r²SCAN gives L12 TiNi₃ a unit cell volume (Z = 1) of 45.56 Å³.
r2SCAN+U gives KNiAl₂(PO₄)₃·2H₂O (C2/c, no. 15) a unit cell volume (Z = 4) of 1091 Å³.
r2SCAN+U predicts that Ra₂NbMoO₆ (Fm3̄m, no. 225) has a unit cell volume (40 atoms) of 576.4 Å³.
r2SCAN+rVV10+SOC predicts that La₂Au₆Si (P3̄m1, no. 164) has a unit cell volume of 186.4 Å³ and a number of formula units Z of 1.
r2SCANh predicts that Ca₄GdO(BO₃)₃ (Cm, no. 8) has a unit cell volume of 448.6 Å³, a number of atoms in the cell of 36 and a volume per atom of 12.46 Å³.
r²SCAN predicts that Ca₃MoO₆ (P2₁/c, no. 14) has a unit cell volume (20 atoms) of 255.4 Å³.
GGA-PBEsol gives Mn₄Fe₂PbSi (P4̄m2, no. 115) (remark: doubtful) a unit cell volume of 97.14 Å³ and a number of formula units Z of 1.
N12 predicts that SrAuSn₂ (Cmcm, no. 63) has a unit cell volume (Z = 4) of 432.9 Å³.